Cr2(PO4)(P2O7) (C2/c), at 300 K
functional: r2SCAN+U
lattice thermal conductivity: 5.3 W/mK
phonon thermal conductivity of the isotopically pure crystal: 5.3 W/mK
lattice thermal conductivity κL for 100 nm grains: 3.4 W/mK
lattice heat diffusivity: 2.4 mm²/s
volumetric specific heat at constant volume: 2.20 MJ/(m³ K)
heat-capacity-weighted phonon–phonon linewidth in per cent of frequency: 1.6

TaCl3 (No. 12)
functional: rev-vdW-DF2
theoretical minimum direct energy gap: 0.31 eV